Calculated properties

[r²SCAN] Rh3GaPb2 (space group P6/mmm): unit cell volume = 118.9 Å³, number of formula units Z = 1